- CaAs₂(010) surface (space group P2₁/m, No. 11), 5.7 Å film: SCAN surface IP 3.84 eV
- MgGa₂SnN₄ (space group I4̄2m, No. 121): DD-r²SCANH with spin-orbit coupling calculated bandgap 2.80 eV
- SnNS (space group P2₁/c, No. 14), mobile electrons: HSE06 + SOC Seebeck coefficient at 900 K and a carrier concentration of 1e+18 cm⁻³ -655 μV/K, Seebeck coefficient at 900 K and a carrier concentration of 1e+19 cm⁻³ -457 μV/K, Seebeck coefficient at 900 K and a carrier concentration of 1e+20 cm⁻³ -264 μV/K, Seebeck coefficient at 900 K and a carrier concentration of 1e+21 cm⁻³ -107 μV/K
- Mg₈NiCu₂ (space group C2/m, No. 12): r2SCAN plasma frequency 5.96 eV, Fermi velocity vF (rms) 8.33 ×10⁵ m/s, product of resistivity and mean free path 12.1 ×10⁻¹⁶ Ω m², plasma frequency along the direction where it is lowest 5.20 eV, maximum plasma frequency 6.34 eV, ρλ along the most favorable axis 11.0 ×10⁻¹⁶ Ω m²
- Na₃CuO₂ (space group P4₂/mnm, No. 136): r2SCAN incompressibility 45 GPa
- Sc3PdZn3Ge2 (space group P-62m): r2SCAN unscreened intraband plasma energy 2.93 eV, smallest principal Drude plasma energy ħω_p 2.54 eV, energy of the lowest-lying plasmon 14.80 eV, solar absorptivity of the opaque material 49 %, visible transmittance T_vis at a film thickness of 10 nm 25 %, hyperbolic bandwidth 0.01 eV
- BaRh₂GeAs (space group Fmm2, No. 42): r²SCAN+SOC near-Fermi-level density of states (DOS, window half-width ≈ 0.4 eV) 0.469 states/eV per atom
- SrGaSiH(112̄0) surface (space group P3m1, No. 156), 6.2 Å film: PBEsol work function Φ 4.04 eV
- CdGeN₂(130) surface (space group Pmc2₁, No. 26): r2SCAN surface energy γ 1.34 J/m^2
- HoTl (100) [Pm3̄m] on In (110) [I4/mmm]: r²SCAN+rVV10 separation work 2.28 J/m^2, shortest distance across the interface 3.16 Å, contact potential difference Φ(HoTl) − Φ(In) -0.60 eV
- La₂Pd₂Pt₄Si (space group I4/mmm, No. 139): r2SCAN shortest Pt–Si bond length 2.37 Å, shortest Pd–Si bond length 2.41 Å, shortest La–Pt bond length 3.11 Å
- RbCuCl₃ (space group C2/c, No. 15): r²SCAN+rVV10 energy above the convex hull 15 meV per atom, cohesive energy (E_coh) 3.22 eV atom⁻¹, density 3.43 g cm⁻³